DFT results

DFT-r2SCAN predicts that the (100) surface of CdAl2O4 (Pnma) has a surface formation energy of 1.4 J/m2.

DFT-r2SCAN gives the (111) face of Ta3Co2OsN (#227) a surface formation energy of 2.7 J/m2.

DFT-r2SCAN predicts that the (10-14) surface of NaFeO2 (R32) (remark: perhaps lowered by a distortion) has a surface formation energy of 0.8 J/m2.

DFT-r2SCAN predicts that the (010) face of CsHgAlSe3 (#14) has a surface formation energy of 0.1 J/m2.

DFT-r2SCAN gives the (010) face of La3SbO3 (#12) (La3SbO3-terminated, with La3SbO3 beneath) a surface formation energy of 1.1 J/m2.

DFT-HSE06 predicts that the (101) face of Nb4MoGe3 (#140) (4.5 Å film) (remark: doubtful: it includes the strain energy of another functional's geometry) has a surface formation energy of 1.9 J/m2.

DFT-r2SCAN gives the (111) face of Ag2C3S3 (#2) a surface formation energy of 0.2 J/m2.

DFT-r2SCAN predicts that the (100) face of ZrFeSi (#62) (Zr-terminated, with Fe beneath) has a surface formation energy of 2.9 J/m2.

DFT-r2SCAN gives the (010) surface of K3As4OBr2Cl4F7 (P1) a surface formation energy of 0.1 J/m2.

DFT-HSE06 predicts that the (110) face of AgSnBi (#107) (11.9 Å film) (remark: doubtful: it includes the strain energy of another functional's geometry) has a surface formation energy of 0.4 J/m2.

DFT-r2SCAN predicts that the (110) face of ZnMn4N5 (#87) has a surface formation energy of 1.4 J/m2.

DFT-r2SCAN predicts that the (01-13) face of CaAlSiH (#156) (remark: may be polar) has a surface formation energy of 1.0 J/m2.

r2SCAN+rVV10 gives the (211) face of Fr2Te (#225) a surface formation energy of 0.3 J/m2.

DFT-r2SCAN predicts that the (121) surface of LiCaPbInSe4 (Imma) has a surface formation energy of 0.4 J/m2.

DFT-r2SCAN predicts that the (100) face of epsilon-Cu15Si4 has a surface formation energy of 1.6 J/m2.

DFT-r2SCAN predicts that the (110) face of U2Co2Al (#127) (terminated by half a plane of U2Co2, with Co beneath) has a surface formation energy of 1.8 J/m2.

DFT-r2SCAN predicts that the (102) face of Aurivillius-phase barium bismuth niobate (NbO3-terminated, with Bi beneath) has a surface formation energy of 1.4 J/m2.

HSE12s gives the (100) surface of AuPb3 (I-42m) (9.0 Å film) (remark: doubtful: it includes the strain energy of another functional's geometry) a surface formation energy of 0.5 J/m2.

DFT-r2SCAN gives the (11-20) face of YSc2Mg6 (#191) (terminated by 3 Mg, with YSc2 beneath) a surface formation energy of 1.0 J/m2.

DFT-PBEsol gives the (111) face of TiTa6MoP8 (#35) a surface formation energy of 2.5 J/m2.

DFT-r2SCAN predicts that the (101) face of Sr3Ir2O8 (#11) has a surface formation energy of 0.6 J/m2.

DFT-r2SCAN gives the (100) face of Y2ScIn2 (#127) (11.7 Å film) a surface formation energy of 1.4 J/m2.

r2SCAN+SOC predicts that the (101) face of Sc3Zn2In (#123) (9.5 Å film) has a surface formation energy of 1.5 J/m2.

DFT-r2SCAN gives the (010) face of Sr4RhTaO8 (#65) (terminated by 2 O, with 2 Sr beneath) a surface formation energy of 0.8 J/m2.

r2SCAN+rVV10 gives the (010) face of Ba2GeAs2 (#14) (Ba-terminated, with Ba and 2 As beneath) a surface formation energy of 0.7 J/m2.

DFT-r2SCAN predicts that the (210) face of B2 TiRu (#221) has a surface formation energy of 3.0 J/m2.

r2SCAN+rVV10 predicts that the (1-11) surface of LiAlGe6 (P-1) (remark: may be polar) has a surface formation energy of 1.1 J/m2.

DFT-r2SCAN predicts that the (10-10) face of PdPo (#194) has a surface formation energy of 0.5 J/m2.

DFT-PBEsol predicts that the (100) face of Sc2Ni2Si (#71) (7.8 Å film) has a surface formation energy of 1.9 J/m2.

DFT-r2SCAN gives the (21-1) face of Sc6Nb2C7 (#5) a surface formation energy of 1.7 J/m2.

r2SCAN+rVV10 gives the (010) surface of Cu2ZnSiTeSe3 (Cm) a surface formation energy of 0.7 J/m2.

DFT-r2SCAN predicts that the (10-12) face of Ti3W2B4C3 (#187) has a surface formation energy of 2.7 J/m2.